1. rhombohedral CsErS₂ (space group R3̄m, rhombohedral): r2SCAN+rVV10 volume of the conventional unit cell (hexagonal axes) 335.2 Å³, number of atoms in the cell 12, volume per atom 27.93 Å³
2. orthorhombic Hf₂S₃Se (space group Imm2, orthorhombic): MACE-MPA-0 (machine-learned potential) unit cell volume 578.5 Å³, number of formula units Z 4
3. rhombohedral Y₂Zn₁₇ (space group R3̄m, rhombohedral): BEEF-vdW cell volume (hexagonal axes, 57 atoms) 937.0 Å³, volume per atom 16.44 Å³
4. HfS2Br2 (space group P-1): HSE06+D3 volume of the conventional unit cell (Z = 2) 266.1 Å³
5. monoclinic Cd₂Sn₂SiO₈ (space group C2/m, monoclinic): MACE-MPA-0 (machine-learned potential) unit cell volume 347.2 Å³, number of atoms in the cell 26
6. Nb5WC3N3 (space group P3m1): HSE unit cell volume (Z = 1) 126.7 Å³
7. tetragonal YLuAl₂O₆ (space group P4/mmm, tetragonal): OFR2 cell volume 98.47 Å³, number of formula units Z 1
8. tetragonal TiIrRuGe (space group I4̄m2, tetragonal): r²SCAN cell volume (Z = 2) 113.2 Å³
9. cubic CaHF (space group F4̄3m, cubic): GGA-PBEsol unit cell volume 157.3 Å³, number of atoms in the cell 12
10. Ti2Ge (space group P63/mmc): r2SCAN+rVV10 volume of the conventional unit cell (6 atoms) 92.94 Å³, volume per atom 15.49 Å³
11. monoclinic Cu₂HgSiSeTe₃ (space group Cm, monoclinic): HSE unit cell volume 429.1 Å³, number of atoms in the cell 16
12. orthorhombic Ce₂CoRu (space group Pmmn, orthorhombic): r²SCAN unit cell volume (8 atoms) 167.4 Å³
13. tetragonal WOCl₄ (space group I4, tetragonal): HSE06+D3 (remark: D3 may have made this false) cell volume (12 atoms) 277.3 Å³
14. tetragonal TlScF₄ (space group P4/mbm, tetragonal): r2SCAN+rVV10 unit cell volume (Z = 2) 195.5 Å³
15. tetragonal CaTi₂O₄ (space group I4₁/a, tetragonal): r2SCANh unit cell volume 349.2 Å³, number of atoms in the cell 28
16. tetragonal ScGaAl₂N₄ (space group P4̄2m, tetragonal): GGA-PBEsol unit cell volume (8 atoms) 92.87 Å³
17. monoclinic Mn₂FeSn (space group P2₁/m, monoclinic): GGA-PBE volume of the unit cell (8 atoms) 114.5 Å³, volume per atom 14.31 Å³
18. monoclinic MoSn₂S₅Se (space group Cm, monoclinic): r2SCAN+rVV10 unit cell volume 404.5 Å³, number of atoms in the cell 18, volume per atom 22.47 Å³
19. monoclinic LiCuZnTe₂ (space group Cm, monoclinic): r²SCAN unit-cell volume (10 atoms) 229.7 Å³
20. orthorhombic Mn₅Ru (space group Cmmm, orthorhombic): SevenNet-0 (machine-learned potential) (remark: doubtful: it relaxed to a cell whose proportions differ from the given one's by over 8%) cell volume (12 atoms) 134.4 Å³
21. rhombohedral ordered Mg₀.₅Hg₀.₅S (space group R3m, rhombohedral): GGA-PBEsol volume of the conventional unit cell (hexagonal axes) 286.8 Å³, number of atoms in the cell 12
22. cubic Sc₄Rh₇Ge₆ (space group Im3̄m, cubic): r²SCAN volume of the conventional unit cell 535.8 Å³, number of formula units Z 2
23. CH4N2Te (space group Pnma): r2SCAN+D3(BJ) unit cell volume (Z = 4) 435.0 Å³
24. tetragonal Y₂ScAlO₆ (space group I4/m, tetragonal): MACE-MPA-0 (machine-learned potential) volume of the unit cell (Z = 2) 230.1 Å³, volume per atom 11.51 Å³
25. monoclinic RbSc₅Te₈ (space group C2/m, monoclinic): GGA-PBEsol volume of the unit cell (Z = 2) 851.4 Å³, volume per atom 30.41 Å³
26. Cu2CrS4 (space group I-42m): r2SCAN+rVV10 unit cell volume 270.0 Å³, number of atoms in the cell 14
27. Ti2WSi6 (space group C222): GGA-PBEsol unit cell volume 244.4 Å³, number of formula units Z 2
28. In2Ga4NP4As (space group P1): r²SCAN volume of the unit cell (Z = 1) 246.2 Å³
29. triclinic AgBi₃S₆ (space group P1̄, triclinic): GGA-PBEsol unit cell volume (Z = 1) 239.2 Å³
30. Lu3As2Se (space group Immm): r²SCAN volume of the unit cell (12 atoms) 271.3 Å³
31. orthorhombic SrSnO₂ (space group Pmmn, orthorhombic): MACE-MPA-0 (machine-learned potential) conventional cell volume 175.7 Å³, number of atoms in the cell 8, volume per atom 21.97 Å³
32. cubic RbCdF₃ (space group Pm3̄m, cubic): r²SCAN volume of the unit cell (5 atoms) 86.30 Å³